Computed values

compound; space group; system; method; remark; electron effective mass m* [m₀]
post-aragonite BaCO3; -; -; r2SCAN meta-GGA; -; 2.00
Na2Ca3PbO6; C2/m; -; r2SCAN meta-GGA; -; 0.48
Bi2O2S; Pnnm; -; rSCAN; -; 0.22
Ag3LaGa2O6; C2/m; uniaxially strained by -2% along [100]; DFT (PBEsol); -; 0.40
Eu(OH)2Cl; P21/m; -; r2SCAN meta-GGA; -; 17.00
NaMn2CrF8; Cmmm; -; r²SCAN+U; -; 2.40
Ag2CuPO4; P1; -1.6% uniaxial strain along [001]; BEEF-vdW; -; 0.92
MgC2; P42/mnm; (100)-plane biaxial strain: +3%; HLE17; -; 0.52
Pb2H2O2ClBr; P3m1; -; DFT (PBEsol); -; 0.51
K4P2S6·4H2O; P21/c; -; r2SCAN meta-GGA; -; 0.80
KMgAsI6; P312; -; r²SCAN+rVV10; -; 1.20
Fe4Ti2O9; Cc; -; r²SCAN+U; -; 16.00
Cs2CaVCl6; Fm-3m; -; r²SCAN+U+rVV10; -; 2.20
CsC4N3; P-1; -; r2SCAN meta-GGA; -; 4.09
Rb2MnCl5Br; I4mm; -; r2SCAN meta-GGA; -; 0.84
CaZrO3; R-3; -; DFT-LDA; -; 1.88
Mg4HgZnO6; P-3m1; -; r2SCAN meta-GGA; -; 0.53
NdCrO4Cl; C2/m; -; r2SCAN meta-GGA; -; 2.70
Na2ZnSnS4; I-42m; -; DFT (PBEsol); -; 0.25
vaterite-type TmBO3; C2/c; -; r2SCAN meta-GGA; -; 1.50
GeFBr; C2/m; -; rev-vdW-DF2; doubtful; 0.60
scheelite-type SrMoO4; I41/a; -; r2SCAN meta-GGA; -; 2.80
CaBiSe2F; P4/nmm; -; r²SCAN+rVV10; -; 0.19
PtBr3; R-3; -; r²SCAN+rVV10; -; 3.30
ThSe2Cl2; C2/m; -; optB86b-vdW; -; 0.45
ordered Mg0.5Cd0.25Zn0.25Te; R3m; -; mBJ; -; 0.19
GeSiO4; P-421m; -; AM05; -; 0.36
HBr phase III; -; -; r2SCAN meta-GGA; -; 0.38
KIO2F2; Pca21; -; r2SCAN meta-GGA; -; 1.50
Rb3Hg2ZnF9; P-3m1; -; r2SCAN meta-GGA; -; 0.43
X2-Er2SiO5; C2/c; -; r2SCAN meta-GGA; -; 0.52
MoO(P2O7); Pnma; -; r2SCAN meta-GGA; -; 1.30